{"compound": "Ag₂BaP₂Sr", "space_group": "P3̄m1, #164", "system": "-1.2% biaxial strain in the (0001) plane", "method": "DFT-r2SCAN", "remark": "without LO-TO splitting", "maximum zone-center phonon frequency (no LO-TO splitting) [1/cm]": 244}